- Lu3NbO7 (lutetium niobium oxide) (P-1): r2SCAN meta-GGA average Lu Bader charge 2.22 e, average Nb Bader charge 2.91 e, average O Bader charge -1.37 e
- C11H22INO2 (P21): r2SCAN+rVV10 ΔE(VB1–VB2) 0.00 eV